Calculated properties

Compound & Symmetry & Theory & Result \\
\hline
SnHfF$_{6}$ & Fm$\bar{3}$m & HSE & unit cell volume (Z = 4) 683.9 Å³; volume per atom 21.37 Å³ \\
Ta$_{4}$ZrTi$_{3}$Si$_{4}$ & C2/m & PET-OMat-S (machine-learned potential) & unit cell volume (24 atoms) 388.9 Å³ \\
purple plague (gold dialuminide) & - & SCAN & unit cell volume (Z = 4) 213.9 Å³ \\
BaNi2As2 & C2/m & GGA-PBEsol & unit cell volume (10 atoms) 194.6 Å³ \\
Cu$_{4}$TiTeS$_{3}$ & Cm & GGA-PBEsol & unit cell volume (Z = 2) 325.1 Å³ \\
Ag5Si & Amm2 & AM05 & unit cell volume 196.3 Å³; number of formula units Z 2 \\
Na$_{2}$LiOCl & P4/mmm & DFT-LDA & unit cell volume (Z = 1) 74.13 Å³ \\
Ti4GaB2S & P-6m2 & AM05 & unit cell volume (8 atoms) 108.8 Å³ \\
Pb$_{4}$Hf$_{9}$N$_{6}$ & R$\bar{3}$m & r²SCAN & unit cell volume (hexagonal axes, 57 atoms) 935.9 Å³ \\
pyrite-type osmium ditelluride & - & PET-MAD-S 1.6 (machine-learned potential) & unit cell volume (Z = 4) 269.0 Å³ \\
CaAu$_{4}$Zn & Cmcm & r²SCAN & unit cell volume (24 atoms) 463.9 Å³; volume per atom 19.33 Å³ \\
Hf$_{4}$N & P$\bar{3}$m1 & r²SCAN & unit cell volume (Z = 1) 91.10 Å³ \\
LaScO3 & P3m1 & MACE-MPA-0 (machine-learned potential) & unit cell volume (Z = 3) 208.2 Å³ \\
Ca2P2O7 & C2/m & GGA-PBEsol & unit cell volume (Z = 2) 285.6 Å³ \\
CuAuIn2Te4 & I-4 & GGA-PBEsol & unit cell volume 496.7 Å³; number of formula units Z 2 \\
TiMoSe$_{4}$ & Pmma & PBE+D3(BJ) & unit cell volume (Z = 2) 242.4 Å³ \\
Sm$_{3}$Au$_{3}$Bi$_{4}$ & I$\bar{4}$3d & HSE06+D3 & unit cell volume (40 atoms) 990.8 Å³ \\
Sr$_{4}$Au$_{4}$As$_{3}$P & Imm2 & r²SCAN & unit cell volume 625.1 Å³; number of formula units Z 2; volume per atom 26.05 Å³ \\
TiVC2 & R-3m & r²SCAN & unit cell volume (hexagonal axes) 113.6 Å³; number of atoms in the cell 12 \\
BaSb & P6$_{3}$/mmc & r2SCAN+rVV10 & unit cell volume (8 atoms) 340.5 Å³ \\
Ta3Ni2RuSi3 & Amm2 & GGA-PBE & unit cell volume 253.1 Å³; number of atoms in the cell 18; volume per atom 14.06 Å³ \\
delta-diyttrium trisulfide & - & r2SCAN+D4 & unit cell volume 710.7 Å³; number of atoms in the cell 30 \\
Pt$_{2}$GeSi & Pmn2$_{1}$ & PET-MAD-S 1.6 (machine-learned potential) & unit cell volume 126.4 Å³; number of formula units Z 2 \\
Rh$_{2}$TiAl & I4/mmm & r²SCAN & unit cell volume (Z = 2) 112.2 Å³ \\